{"compound": "Cs2GeCl5Br", "space_group": "I4mm", "method": "r2SCAN", "elastic constant C33 [GPa]": 17.45, "elastic constant C44 [GPa]": 8.22, "Poisson's ratio (Hill average)": 0.270, "longitudinal speed of sound in a polycrystal [km/s]": 2.463, "transverse speed of sound in a polycrystal [km/s]": 1.382, "elastic Debye temperature [K]": 145.1}
{"compound": "LaPdAsF", "space_group": "P4/nmm", "method": "PBEsol", "elastic constant C33 [GPa]": 136.4, "elastic constant C44 [GPa]": 61.67, "Poisson's ratio (Hill average)": 0.325, "longitudinal speed of sound in a polycrystal [km/s]": 4.507, "transverse speed of sound in a polycrystal [km/s]": 2.295, "elastic Debye temperature [K]": 293.7}
{"compound": "CeB6", "space_group": "Pm-3m", "method": "vdW-DF2", "elastic constant C33 [GPa]": 440, "elastic constant C44 [GPa]": 86.8, "elastic constant C66 [GPa]": 86.8, "observed": "C44 81 GPa (single crystal, 200 K, ultrasonic)"}
{"compound": "Cu6CaGe2", "space_group": "P4/mmm", "method": "r2SCAN", "elastic constant C33 [GPa]": 160.3, "elastic constant C44 [GPa]": 63.31, "Poisson's ratio (Hill average)": 0.316, "longitudinal speed of sound in a polycrystal [km/s]": 4.783, "transverse speed of sound in a polycrystal [km/s]": 2.479, "elastic Debye temperature [K]": 337.1}
{"compound": "BeMg3N2O", "space_group": "P4/mmm", "method": "HSE06", "elastic constant C33 [GPa]": 340.9, "elastic constant C44 [GPa]": 45.33, "Poisson's ratio (Hill average)": 0.269, "longitudinal speed of sound in a polycrystal [km/s]": 9.007, "transverse speed of sound in a polycrystal [km/s]": 5.066, "elastic Debye temperature [K]": 774.1}
{"compound": "cubic FeS2", "method": "rev-vdW-DF2", "elastic constant C33 [GPa]": 415, "elastic constant C44 [GPa]": 116, "elastic constant C66 [GPa]": 116, "observed": "C44 107 GPa (pyrite)"}
{"compound": "Ru5TiSi4", "space_group": "P4/mmm", "method": "HSE06", "elastic constant C33 [GPa]": 558.2, "elastic constant C44 [GPa]": 64.35, "Poisson's ratio (Hill average)": 0.323, "longitudinal speed of sound in a polycrystal [km/s]": 7.008, "transverse speed of sound in a polycrystal [km/s]": 3.586, "elastic Debye temperature [K]": 513.7}
{"compound": "CuCs2Cl4", "space_group": "Pnma", "method": "optB86b-vdW", "elastic constant C33 [GPa]": 27.7, "elastic constant C44 [GPa]": 2.2, "elastic constant C66 [GPa]": 4.4}
{"compound": "Fe5Tb3O12", "space_group": "Ia-3d", "method": "HSE06", "elastic constant C33 [GPa]": 275, "elastic constant C44 [GPa]": 78.8, "elastic constant C66 [GPa]": 78.8}
{"compound": "δ′-Al3Li", "space_group": "Pm-3m", "method": "r2SCAN", "elastic constant C33 [GPa]": 148, "elastic constant C44 [GPa]": 46.1, "elastic constant C66 [GPa]": 46.1}
{"compound": "Zr5HfN6", "space_group": "P-62m", "system": "at the lattice parameters of HfZr5O6", "method": "r2SCAN", "elastic constant C33 [GPa]": 500.3, "elastic constant C44 [GPa]": 125.1, "Poisson's ratio (Hill average)": 0.331, "longitudinal speed of sound in a polycrystal [km/s]": 6.718, "transverse speed of sound in a polycrystal [km/s]": 3.375, "elastic Debye temperature [K]": 481.4}
{"compound": "Pd5Sn", "space_group": "R32", "method": "PBEsol", "elastic constant C33 [GPa]": 291.8, "elastic constant C44 [GPa]": 40.52, "Poisson's ratio (Hill average)": 0.374, "longitudinal speed of sound in a polycrystal [km/s]": 4.673, "transverse speed of sound in a polycrystal [km/s]": 2.098, "elastic Debye temperature [K]": 283.8}